smithsonite (ZnCO3) (R-3c), -1% biaxial strain in the (11-20) plane; DFT (r2SCAN); computed band gap: 4.40 eV
monoclinic ZrO2 (P21/c), F on O's site next to N on O's site; hybrid DFT (HSE06) (remark: F_O–N_O(+6) may not be converged); complex binding energy (positive means attraction) for Fermi level at the host's own trapped hole's level: -0.58 eV